Computed values

- Br7 S1 Ta3 [Cm], Se replacing Br (Se_Br), site 4b at 0.18 0.25 0.27: r²SCAN+rVV10 with HSE06 band edges zero phonon line (hole capture at charge -1) 0.93 eV, relaxation energy (hole capture at charge -1) 0.20 eV, mean phonon energy (hole capture at charge -1) 26 meV, lower bound on the Huang Rhys factor (hole capture at charge -1) 7.7, classical barrier to nonradiative capture (hole capture at charge -1) 0.68 eV, emission peak if radiative (hole capture at charge -1) 0.73 eV
- Ga1 Mn2 Pd8 [C2/m]: DFT-PBEsol (remark: not the ground state) density 10.82 g/cm³, mean distance to the nearest neighbour 2.641 Å, lattice constant a 13.75 Å, lattice constant b 3.961 Å, lattice constant c 6.011 Å, β of the conventional cell 104.9 °
- Ce1 H1 O5 S1 [P21/c]: r²SCAN+U calculated band gap 1.97 eV
- Er1 O8 P2 Rb3 [P-3m1]: DFT-r2SCAN nearest neighbours (P–O) 1.51 Å, nearest neighbours (Er–O) 2.22 Å, nearest neighbours (Rb–O) 2.72 Å
- Ni4SnAs3 [Imm2]: DFT-r2SCAN unscreened plasma energy of free electrons 5.29 eV, least unscreened plasma energy over polarisations 4.68 eV, lowest plasmon 18.50 eV, plasmonic quality −ε1/ε2 at 633 nm 0.51, sunlight absorbed by an opaque piece 37 %, daylight through a 10 nm film 32 %
- NbFe2Ni9 [P4/mmm]: DFT-r2SCAN net moment 0.00 μB per atom
- YSc2As3 [Immm]: DFT-r2SCAN field gradient Vzz (Y) -1.97 ×10²¹ V/m², field gradient's asymmetry (Y) 0.08, field gradient Vzz (Sc) 0.74 ×10²¹ V/m², field gradient's asymmetry (Sc) 0.00, quadrupole coupling size (Sc) 3.93 MHz, highest NQR line (Sc) 0.842 MHz
- Co1 Nb1 O7 Sr3 [Cm]: r²SCAN+U quadrupole coupling size (Nb) 50.0 MHz, highest NQR line (Nb) 8.02 MHz
- InAsSe3 [C2/m], Se on As's site: r²SCAN+rVV10 with HSE06 band edges (remark: further charges may be stable) zero phonon line (electron capture at charge 0) 0.34 eV, relaxation energy (electron capture at charge 0) 0.26 eV, mean phonon energy (electron capture at charge 0) 15 meV, lower bound on the Huang Rhys factor (electron capture at charge 0) 17.1, classical barrier to nonradiative capture (electron capture at charge 0) 0.01 eV
- HgP2 [R3m]: r²SCAN+rVV10 calculated least direct gap with spin-orbit coupling 0.86 eV
- Pb1 Se2 Sr1 [P4/mmm]: DFT (LDA) (remark: without LO-TO splitting) top optical phonon 164 cm⁻¹
- Cl7 Dy2 K1 [P21/c], at 300 K: r²SCAN+rVV10 median speed (heat carriers along the best direction) 1.2 km/s, median lifetime (heat carriers along the best direction) 1.9 ps
- Au2 Ba1 Sn1 Te4 [I222]: r²SCAN+rVV10 mean Bader charge (Ba) 1.47 e, mean Bader charge (Au) -0.25 e, mean Bader charge (Sn) 0.79 e, mean Bader charge (Te) -0.44 e
- C1 La1 O1 [C2/m], n-type carriers: HSE06 + SOC Seebeck coefficient at 900 K (doping 1e+18 per cm³) -755 μV/K, Seebeck coefficient at 900 K (doping 1e+19 per cm³) -557 μV/K, Seebeck coefficient at 900 K (doping 1e+20 per cm³) -360 μV/K, Seebeck coefficient at 900 K (doping 1e+21 per cm³) -170 μV/K
- CdIn2TiO6 [R3]: r²SCAN + SOC r2SCAN gap with the coupling 2.61 eV
- GeSiO4 [Cmmm]: DFT-PBEsol bulk modulus 262 GPa
- BaZrV2O8 [P-3m1]: DFT-PBEsol volume 16.5 Å³ per atom
- Al1 Be8 Li1 Mg2 N8 [C2/m]: DFT-HSE06 net moment 0.00 μB per atom
- NiSbSn [R-3m], -0.5% biaxial strain in the (0001) plane: PBEsol+DMFT largest lasting moment of a d shell in the paramagnet 0.049 μB, largest instantaneous moment of a d shell 0.959 μB, mass enhancement of the quasiparticles 1.141
- In1 Se2 Ta1 [P-6m2]: DFT-r2SCAN wavelength (dip in reflectance) 480 nm, reflectance (dip in reflectance) 31 %
- samarium selenite [P-1]: DFT-r2SCAN elastic constant (C44) 21.0 GPa, elastic constant (C55) 37.7 GPa, elastic constant (C66) 17.2 GPa, elastic constant (C14) -7.0 GPa, elastic constant (C15) 14.2 GPa, elastic constant (C16) 2.3 GPa
- Ge1 O6 Sn1 V1 [P42nm]: r²SCAN+U rms displacement along one axis at 298 K (Sn) 0.053 Å, rms displacement along one axis at 298 K (Ge) 0.054 Å, rms displacement along one axis at 298 K (V) 0.056 Å, rms displacement along one axis at 298 K (O) 0.067 Å
- ordered Cs0.4Na0.6Br [C2/m]: DFT-HSE06 calculated band gap 5.24 eV
- C12H16Cl2N2O [P-1]: r²SCAN+rVV10 energy above hull 188 meV/atom, cohesive energy 4.62 eV/atom, density 1.42 g/cm³
- Gd1 Rb1 Se1 Te1 [R3m]: r²SCAN+rVV10 energy above hull 13 meV/atom, cohesive energy 4.39 eV/atom, density 5.50 g/cm³, formation energy with spin-orbit coupling -1.804 eV/atom
- Ga1 O2 Pt1 [P63/mmc]: r²SCAN, from the Fermi surface mean plasma frequency 4.55 eV
- P63/mmc PtSn(10-11) on F-43m SiC(110): r²SCAN+rVV10 shortest distance across 2.15 Å, interface dipole -0.60 eV
- Cu1 Ga1 O6 W2 [R3], +1.6% biaxial strain in the (0001) plane: AM05 density of states within about 0.2 eV of the Fermi level 0.545 states/eV per atom
- CsCl-type CaCd: r²SCAN+rVV10 net moment 0.00 μB per atom
- Ca1 Ir1 O6 Sr2(10-1) [P21/c], O-terminated, with O and O beneath: DFT-r2SCAN surface energy 1.40 J/m²
- aluminium vanadate [P3121]: r²SCAN+U density 2.54 g/cm³, energy above competing phases 32 meV/atom
- CeB2C2 [P4/mbm], neutral B vacancy, B-rich: DFT-r2SCAN unrelaxed formation energy 4.16 eV, change of net moment 0.0 μB